Calculated properties

Crystal & Symmetry & Case & Theory & Remark & Result \\
\hline
rutile TiO$_{2}$ & - & interstitial hydrogen ($\mathrm{H_{i}}$) diffusion, +1 charge state & r2SCAN & The test that the top is a first-order saddle didn't settle; this method missed its lab check & diffusion barrier along [0 0 1] 0.69 eV \\
MnPtB & Cmcm & - & r2SCAN & - & G 85 GPa; elastic modulus 221 GPa \\
RbK3Np2Se6 & C2/m & - & r2SCAN+rVV10 shifted to the HSE06 gap & - & refractive index at 589 nm at 21° to the c axis 2.39; n (λ = 589 nm, E at 8° to b) 2.49; real part of the refractive index at 589 nm with the electric field 34° off the a axis 2.89 \\
Mg$_{3}$ZnS$_{3}$Te & R3m & - & HSE06 & - & frequency of the lowest Γ-point optical mode (negative values denote imaginary frequencies) 81.86 cm⁻¹ \\